compound & symmetry & theory & conventional cell volume (hexagonal axes, Z = 3) [Å³] \\
\hline
Cd4PbS4Se & R3m, no. 160 & r2SCAN & 829.7 \\